LiPO3 (space group P64) by r2SCAN+rVV10 (remark: without LO-TO splitting) -> highest phonon wavenumber at q = 0 (without LO–TO splitting) 1312 cm-1